DFT results

r²SCAN predicts that Au3AlSn [C2/m] has a Sn 5p orbital occupancy per atom of 2.6 and a Sn 5p-band center vs. EF (occupied states) of -3.70 eV.

r²SCAN gives Sc4InSe6 [Cmcm] a λ⟨ω²⟩ (r2SCAN) of 94 meV² and a logarithmic average phonon frequency ω_log in r2SCAN of 15.9 meV.